First-principles data

* monoclinic CuTaO3 (copper tantalum oxide) (C2/m): r2SCAN0 cell volume V 547.6 Å³, number of formula units Z 8
* rhombohedral AlBi2FeO6 (aluminum bismuth iron oxide) (R3): DFT-PBE cell volume V (hexagonal axes) 371.2 Å³, number of atoms in the cell 30
* orthorhombic La3As2S (Immm): DFT-PBEsol cell volume V (12 atoms) 326.3 Å³
* orthorhombic LiAlSe2 (lithium aluminum selenide) (Pna21): DFT-r2SCAN cell volume V 372.6 Å³, number of formula units Z 4